Calculated properties

RbZn2(HPO4)(PO4) [P-1], Li on Zn's site, site 2i at 0.31 0.39 0.89 | HSE06 (remark: further charges may be stable) | E(0/−) - E_VBM: 0.98 eV | E_CBM - E(0/−): 4.98 eV